First-principles data

With r2SCAN+rVV10 shifted to the HSE06 gap, we obtain for Ba8As5I in I-4 a static index of refraction (electronic only) of 2.86, an ion-clamped dielectric constant of 8.15, a RI at 589 nm of 3.80, a birefringence in the long-wavelength limit of 0.058, a Δn(589 nm) of 0.022 and a direct absorption edge (α = 1 μm⁻¹) of 1.74 eV.
With r2SCAN shifted to the HSE06 gap, we obtain for Cd2Na2O3 in P2_1/c a static index of refraction (electronic only) of 2.01, an ion-clamped dielectric constant of 4.06, a RI at 589 nm of 2.26, a birefringence in the long-wavelength limit of 0.127, a Δn(589 nm) of 0.355 and a direct absorption edge (α = 1 μm⁻¹) of 1.54 eV.